When a H(i) center in rock salt PbSe (at the defect's most favorable μ limit) is calculated with r2SCAN+rVV10 with HSE06 band edges (remark: further charges may be stable), the ΔE_f(q = +1) with the Fermi energy at the VBM is 1.35 eV and the ΔE_f(q = -1) with the Fermi energy at the VBM is 2.60 eV.

We ran r2SCAN with HSE06 band edges on F on O's site in Ca2Pt3O8 (space group R-3m) (site 18h at 0.15 0.85 0.24, in equilibrium with the phases into which the crystal would decompose) and found that its ΔE_f(q = +1) with the Fermi energy at the VBM is 0.81 eV, its ΔE_f(q = 0) with the Fermi energy at the VBM is 2.27 eV and its ΔE_f(q = -1) with the Fermi energy at the VBM is 4.36 eV.